Simulation summary

MoNiTaW (F-43m) by MACE-MPA-0 (machine-learned potential) => unit-cell volume 242.6 Å³, number of formula units Z 4
BiNiO3 (bismuth nickel oxide) (R3c) by r2SCAN => cell volume V (hexagonal axes) 342.3 Å³, number of atoms in the cell 30, volume per atom 11.41 Å³
LaFe2BiO6 (R32) by PBEsol => volume of the conventional unit cell (hexagonal axes) 334.8 Å³, number of formula units Z 3
CrRu4V5 (P4/mmm) by PBEsol => unit cell volume 128.6 Å³, number of atoms in the cell 10
ZrAgSn (I4mm) by r2SCAN => cell volume (6 atoms) 126.4 Å³
Co8Fe4GaIn3 (Pm-3m) by r2SCAN => volume of the unit cell 203.2 Å³, number of formula units Z 1
Al2CuIrRu2 (P4/mmm) by PBEsol => unit cell volume (Z = 1) 77.92 Å³
AlLa2MnO6 (P4/mmm) by PBEsol (remark: doubtful) => unit cell volume 109.2 Å³, number of atoms in the cell 10
AlMoO8Re (P3m1) by LDA => cell volume V 153.7 Å³, number of atoms in the cell 11
PbSi6Sn (P-42m) by PBEsol => volume of the conventional unit cell (Z = 1) 189.3 Å³
MgS (F-43m) by PBEsol => unit cell volume 180.2 Å³, number of formula units Z 4
Fe2PSi (Pmc21) by PBEsol => cell volume V (Z = 2) 88.01 Å³
Ba6S5Te (C2/m) by PET-MAD-S 1.6 (machine-learned potential) => volume of the conventional unit cell 831.9 Å³, number of atoms in the cell 24
CdLi2Te2 (P3m1) by r²SCAN+rVV10 => unit cell volume (Z = 1) 130.5 Å³
Ge7Pd12Y2 (P-3) by r2SCAN => volume of the conventional unit cell (Z = 1) 346.5 Å³
AgAuPd6Sn4 (P-3m1) by r2SCAN => unit cell volume 207.3 Å³, number of formula units Z 1, volume per atom 17.28 Å³
Mn3S8Tl3V (R-3m) by r2SCAN => unit-cell volume (hexagonal axes) 966.6 Å³, number of atoms in the cell 45, volume per atom 21.48 Å³
Rb2SbScTe4 (P2/m) by HSE06 => cell volume (Z = 1) 286.4 Å³
CoFeVO4 (Imma) by r²SCAN+U => volume of the unit cell (Z = 4) 296.5 Å³, volume per atom 10.59 Å³
K2RbSe4Ta (I-42m) by PBEsol => cell volume 581.9 Å³, number of atoms in the cell 16
HfO6Zr2 (Immm) by PET-OMat-S (machine-learned potential) => unit cell volume 199.3 Å³, number of formula units Z 2
CaTa2B6 (P6/mmm) by PBE => unit-cell volume (9 atoms) 87.66 Å³
Au2La2MgSn (P3m1) by PET-OMat-S (machine-learned potential) => volume of the unit cell 160.6 Å³, number of atoms in the cell 6
CaMoF6 (Fm-3m) by r2SCAN => unit cell volume 596.9 Å³, number of formula units Z 4
InS6Ti3 (P-3m1) by r²SCAN+rVV10 => volume of the conventional unit cell 196.9 Å³, number of atoms in the cell 10
zinc-blende muriate of potash by PBEsol+D3 => unit cell volume 324.7 Å³, number of atoms in the cell 8
SSeSi2Zr2 (P4mm) by PET-OMAD-S (machine-learned potential) => unit cell volume 103.6 Å³, number of formula units Z 1
ordered Cs1.5Rb0.5CuP (Pm) by HSE06 => unit cell volume 261.6 Å³, number of atoms in the cell 8
CaIrB (C2/m) by PET-OMAD-S (machine-learned potential) (remark: doubtful: it relaxed to a cell whose proportions differ from the given one's by over 8%) => cell volume V (Z = 8) 415.4 Å³
TaCo4Al3 (P4/mmm) by MACE-MPA-0 (machine-learned potential) => unit cell volume 98.30 Å³, number of atoms in the cell 8, volume per atom 12.29 Å³
N2SZr2 (P63/mmc) by r²SCAN+rVV10 => unit cell volume (10 atoms) 144.8 Å³
AlIn2P3 (I-4m2) by r²SCAN+rVV10 => cell volume (Z = 2) 283.7 Å³